Computed values

Task: estimate the PBE result for Mn<sub>3</sub>TeO<sub>6</sub> (space group No. 146).
Answer: total magnetic moment 5.02 μB per formula unit

Q: What does PBE give for KLa<sub>2</sub>VS<sub>5</sub> (space group No. 140)?
A: The total magnetic moment is 0.00 μB per formula unit.

Q: What does r2SCAN give for CaMg<sub>15</sub>Ge<sub>16</sub>AsN<sub>31</sub> (space group No. 1)?
A: The total magnetic moment is 0.00 μB per formula unit.

Q: What does HSE06 give for ThAgAsO (space group No. 129)?
A: The total magnetic moment is 0.00 μB per formula unit.

Q: What does r2SCAN give for Lu<sub>13</sub>Ni<sub>6</sub> (space group No. 204)?
A: The total magnetic moment is 1.88 μB per formula unit.

Q: What does LDA (VWN) give for VTe<sub>2</sub> (space group No. 160) (remark: doubtful: differences from other cells or methods may come from unequal k-meshes, smearings or other settings; other calculations of this phase find no net moment)?
A: The total magnetic moment is 0.63 μB per formula unit.

Q: What does r2SCAN give for Al<sub>4</sub>Sb<sub>2</sub>O<sub>9</sub> (space group No. 150)?
A: The total magnetic moment is 0.00 μB per formula unit.

Task: estimate the r2SCAN result for CaEuNH (space group No. 166) (remark: the magnetic order is undecided).
Answer: total magnetic moment 7.0 μB per formula unit

Task: estimate the mBEEF result for CoRhNi10 (space group I4/mmm) (remark: another spin order may be lower).
Answer: total magnetic moment 10.37 μB per formula unit

Q: What does r2SCAN give for Ti<sub>2</sub>AlSi<sub>2</sub> (space group No. 59)?
A: The total magnetic moment is 0.00 μB per formula unit.

Task: estimate the r2SCAN result for Mg<sub>3</sub>Ge<sub>2</sub> (space group No. 167).
Answer: total magnetic moment 0.00 μB per formula unit

Q: What does r2SCAN+rVV10 give for Mg3HgO4 (space group Pmn21)?
A: The total magnetic moment is 0.00 μB per formula unit.

Task: estimate the r2SCAN+SOC result for Mn<sub>3</sub>Pb (space group No. 221) (remark: not the ground state).
Answer: total magnetic moment 12.05 μB per formula unit

Q: What does r2SCAN give for Cu<sub>2</sub>TlGa<sub>5</sub> (space group No. 129)?
A: The total magnetic moment is 0.00 μB per formula unit.

Task: estimate the PBEsol result for infinite-layer LaNiO<sub>2</sub> (remark: in its own antiferromagnetic order).
Answer: total magnetic moment 0.00 μB per formula unit

Task: estimate the r2SCAN result for ScHfFeRu (space group P4mm).
Answer: total magnetic moment 0.00 μB per formula unit

Q: What does PBE give for AgIn<sub>5</sub>Se<sub>8</sub> (space group No. 111)?
A: The total magnetic moment is 0.00 μB per formula unit.

Task: estimate the r2SCAN result for rutile RhO<sub>2</sub> (remark: the magnetic order is undecided).
Answer: total magnetic moment 0.71 μB per formula unit

Task: estimate the r2SCAN+rVV10 result for Mn2CoO6 (space group C2/m) (remark: not the ground state).
Answer: total magnetic moment 7.00 μB per formula unit

Task: estimate the r2SCAN result for CsHgSbTe<sub>3</sub> (space group No. 9).
Answer: total magnetic moment 0.00 μB per formula unit

Task: estimate the r2SCAN result for ZrTl (space group I4/mcm).
Answer: total magnetic moment 0.00 μB per formula unit

Task: estimate the r2SCAN result for AgCr<sub>2</sub>Te<sub>4</sub> (space group No. 227).
Answer: total magnetic moment 5.64 μB per formula unit

Q: What does PBE give for Cs4AuSb (space group I41/amd)?
A: The total magnetic moment is 0.00 μB per formula unit.

Task: estimate the BLYP result for Cu2O(SO4) (space group C2/m) (remark: in its own antiferromagnetic order).
Answer: total magnetic moment 0.00 μB per formula unit